Calculated properties

GGA-PBEsol gives Ge7 S5 Se1 Te1 in No. 160 a Hill shear modulus of 33.39 GPa, an aggregate Young's modulus Y (VRH) of 82.04 GPa, an elastic constant C11 of 121.4 GPa, an elastic constant C12 of 28.79 GPa and an elastic constant C13 of 30.99 GPa.
PET-OMat-S (machine-learned potential) gives Ir1 Rh1 W2 in No. 51 (1/1 superlattice) a Hill shear modulus of 150.6 GPa, an aggregate Young's modulus Y (VRH) of 386.1 GPa, a polycrystalline Poisson's ratio ν (Hill average) of 0.282, a polycrystalline P-wave velocity of 5.210 km/s, a speed of sound (shear waves, polycrystal) of 2.870 km/s and a θ_D from the mean sound velocity of 385.7 K.
GGA-PBEsol gives Ba1 O8 P2 Ti1 in No. 164 a Hill shear modulus of 41.36 GPa, an aggregate Young's modulus Y (VRH) of 105.4 GPa, an elastic constant C11 of 182.0 GPa, an elastic constant C12 of 105.0 GPa and an elastic constant C13 of 32.29 GPa.
PET-OMAD-S (machine-learned potential) gives Ga4 Ir1 Ru3 in No. 229 a Hill shear modulus of 90.11 GPa, an aggregate Young's modulus Y (VRH) of 236.7 GPa, a highest zone-center phonon frequency of the computed cell of 257.4 1/cm, an energy of mixing ΔE_mix (reference states: IrGa and RuGa, both in space group Pm-3m) of -33.98 meV atom⁻¹, a polycrystalline Poisson's ratio ν (Hill average) of 0.313 and a polycrystalline P-wave velocity of 5.258 km/s.
PET-OMAD-S (machine-learned potential) predicts that Al1 Mg1 Sc2 in No. 225 has a Hill shear modulus of 37.67 GPa, an aggregate Young's modulus Y (VRH) of 93.72 GPa, an elastic constant C11 of 79.78 GPa, an elastic constant C12 of 51.58 GPa, an elastic constant C44 of 70.92 GPa and a polycrystalline Poisson's ratio ν (Hill average) of 0.244.
GGA-PBEsol gives Ag1 Au5 Si1 in No. 123 a Hill shear modulus of 34.20 GPa, an aggregate Young's modulus Y (VRH) of 95.46 GPa, an elastic constant C11 of 191.5 GPa, an elastic constant C12 of 128.4 GPa, an elastic constant C13 of 132.7 GPa and an elastic constant C33 of 199.7 GPa.
rigid-ion Morse (force field) gives Li2 O2 Sr1 in No. 141 a Hill shear modulus of 27.32 GPa, an aggregate Young's modulus Y (VRH) of 71.26 GPa, an elastic constant C11 of 102.0 GPa, an elastic constant C12 of 13.17 GPa, an elastic constant C13 of 43.30 GPa and an elastic constant C33 of 182.1 GPa.
MACE-MPA-0 (machine-learned potential) predicts that Fe1 Ga1 Mn2 in No. 225 has a Hill shear modulus of 64.25 GPa, an aggregate Young's modulus Y (VRH) of 166.5 GPa, an elastic constant C11 of 165.2 GPa, an elastic constant C12 of 121.2 GPa, an elastic constant C44 of 126.9 GPa and a polycrystalline Poisson's ratio ν (Hill average) of 0.296.
MACE-MPA-0 (machine-learned potential) predicts that Co1 Ni3 in No. 166 has a Hill shear modulus of 101.5 GPa, an aggregate Young's modulus Y (VRH) of 263.0 GPa, an elastic constant C11 of 374.1 GPa, an elastic constant C12 of 147.3 GPa, an elastic constant C13 of 121.2 GPa and an elastic constant C33 of 397.6 GPa.
PET-MAD-S 1.6 (machine-learned potential) gives Al3 Cu1 Ru2 in No. 123 a Hill shear modulus of 101.9 GPa, an aggregate Young's modulus Y (VRH) of 254.3 GPa, an elastic constant C11 of 272.3 GPa, an elastic constant C12 of 124.0 GPa, an elastic constant C13 of 106.8 GPa and an elastic constant C33 of 288.7 GPa.
HSE gives Cs2 H6 Pd1 in No. 225 a Hill shear modulus of 5.47 GPa, an aggregate Young's modulus Y (VRH) of 14.30 GPa, an elastic constant C11 of 19.83 GPa, an elastic constant C12 of 8.53 GPa, an elastic constant C44 of 5.36 GPa and a polycrystalline Poisson's ratio ν (Hill average) of 0.306.
MACE-MPA-0 (machine-learned potential) predicts that Ga3 Ge2 Ru1 Sc3 in No. 189 has a Hill shear modulus of 50.26 GPa, an aggregate Young's modulus Y (VRH) of 128.6 GPa, an elastic constant C11 of 146.7 GPa, an elastic constant C12 of 60.39 GPa, an elastic constant C13 of 76.24 GPa and an elastic constant C33 of 156.4 GPa.
PET-OMAD-S+D3(BJ) (machine-learned potential) predicts that Cs1 H9 Mg3 Rb2 in No. 160 has a Hill shear modulus of 21.49 GPa, an aggregate Young's modulus Y (VRH) of 51.31 GPa, a highest zone-center phonon frequency of the computed cell of 1418 1/cm, an energy of mixing ΔE_mix (reference states: CsMgH3 and RbMgH3, both in space group R-3m) of 1.992 meV atom⁻¹, a polycrystalline Poisson's ratio ν (Hill average) of 0.194 and a polycrystalline P-wave velocity of 4.359 km/s.
MACE-MPA-0 (machine-learned potential) gives Cd2 Sr1 Te4 Y1 in No. 10 a Hill shear modulus of 12.65 GPa, an aggregate Young's modulus Y (VRH) of 33.88 GPa, a polycrystalline Poisson's ratio ν (Hill average) of 0.340, a polycrystalline P-wave velocity of 3.003 km/s, a speed of sound (shear waves, polycrystal) of 1.481 km/s and a θ_D from the mean sound velocity of 154.6 K.
HSE gives Bi1 Cu2 Li1 S4 in No. 121 a Hill shear modulus of 21.65 GPa, an aggregate Young's modulus Y (VRH) of 56.85 GPa, an elastic constant C11 of 64.17 GPa, an elastic constant C12 of 40.26 GPa, an elastic constant C13 of 43.43 GPa and an elastic constant C33 of 75.59 GPa.
GGA-PBEsol predicts that CaRh3GaGe in P-6m2 has a Hill shear modulus of 76.12 GPa, an aggregate Young's modulus Y (VRH) of 194.9 GPa, an elastic constant C11 of 220.9 GPa, an elastic constant C12 of 75.68 GPa, an elastic constant C13 of 119.5 GPa and an elastic constant C33 of 295.9 GPa.
PET-OMat-S (machine-learned potential) predicts that B3 In1 N4 in No. 8 has a Hill shear modulus of 121.4 GPa, an aggregate Young's modulus Y (VRH) of 304.7 GPa, a polycrystalline Poisson's ratio ν (Hill average) of 0.255, a polycrystalline P-wave velocity of 8.781 km/s, a speed of sound (shear waves, polycrystal) of 5.036 km/s and a θ_D from the mean sound velocity of 806.3 K.
GGA-PBEsol predicts that Ag2 Be1 Br2 I2 in No. 42 has a Hill shear modulus of 6.26 GPa, an aggregate Young's modulus Y (VRH) of 16.77 GPa, a highest zone-center phonon frequency of the computed cell of 493.6 1/cm, an energy of mixing ΔE_mix (reference states: BeAg2I4 and BeAg2Br4, both in space group I-42m) of -0.788 meV atom⁻¹, a polycrystalline Poisson's ratio ν (Hill average) of 0.340 and a polycrystalline P-wave velocity of 2.280 km/s.
MACE-MPA-0+D3(BJ) (machine-learned potential) predicts that Al2 C3 In1 N3 Si3 in No. 157 has a Hill shear modulus of 114.4 GPa, an aggregate Young's modulus Y (VRH) of 286.3 GPa, a highest zone-center phonon frequency of the computed cell of 747.9 1/cm, an energy of mixing ΔE_mix (reference states: AlSiCN and InSiCN, both in space group P3m1) of -11.89 meV atom⁻¹, a polycrystalline Poisson's ratio ν (Hill average) of 0.251 and an empirical Vickers hardness estimate of 17.27 GPa.
PET-OMat-S (machine-learned potential) gives Mg1 Nb2 Ni3 in No. 123 a Hill shear modulus of 55.77 GPa, an aggregate Young's modulus Y (VRH) of 147.4 GPa, an elastic constant C11 of 218.5 GPa, an elastic constant C12 of 80.94 GPa, an elastic constant C13 of 114.8 GPa and an elastic constant C33 of 182.9 GPa.
GGA-PBEsol predicts that O3 Pb1 V1 in No. 62 (at the lattice parameters of CaVO3) has a Hill shear modulus of 125.4 GPa, an aggregate Young's modulus Y (VRH) of 329.3 GPa, a polycrystalline Poisson's ratio ν (Hill average) of 0.313, a polycrystalline P-wave velocity of 6.884 km/s, a speed of sound (shear waves, polycrystal) of 3.588 km/s and a θ_D from the mean sound velocity of 546.9 K.
MACE-MPA-0 (machine-learned potential) gives Cd2 Hg2 Mg1 Se5 in No. 119 a Hill shear modulus of 13.57 GPa, an aggregate Young's modulus Y (VRH) of 36.50 GPa, an elastic constant C11 of 62.10 GPa, an elastic constant C12 of 21.35 GPa, an elastic constant C13 of 34.22 GPa and an elastic constant C33 of 48.01 GPa.
Stillinger-Weber (force field) gives Cd3Hg2S2Te3 in Imm2 a Hill shear modulus of 21.95 GPa, an aggregate Young's modulus Y (VRH) of 57.23 GPa, a polycrystalline Poisson's ratio ν (Hill average) of 0.304, a polycrystalline P-wave velocity of 3.443 km/s, a speed of sound (shear waves, polycrystal) of 1.828 km/s and a θ_D from the mean sound velocity of 195.8 K.
SevenNet-0 (machine-learned potential) predicts that C1 Ge1 W2 in No. 160 has a Hill shear modulus of 34.54 GPa, an aggregate Young's modulus Y (VRH) of 96.67 GPa, an elastic constant C11 of 194.6 GPa, an elastic constant C12 of 106.0 GPa, an elastic constant C13 of 161.8 GPa and an elastic constant C33 of 284.0 GPa.